Simulation summary

| Formula | Symmetry | Functional | Permittivity at 633 nm (ε1) | Permittivity at 633 nm (ε2) |
|---|---|---|---|---|
| La6GeSb2S3 | C2/m | r²SCAN+rVV10 | 6.6 | 6.2 |